Ca2Zn3Ge in Fmmm was studied in r2SCAN, where its unscreened free-carrier plasma energy ħω_p equals 3.30 eV, its minimum Drude plasma frequency over polarization directions equals 3.08 eV, its energy of the lowest-lying plasmon equals 12.66 eV, its −Re(ε)/Im(ε) at a wavelength of 633 nm equals 0.22, its solar absorptance αs (opaque) equals 41 % and its daylight transmittance of a 10 nm film equals 27 %.